NaAgF2 (P21/m), +2% uniaxial strain along [100] by GW (G0W0 from HSE06) → calculated lowest direct bandgap 4.640 eV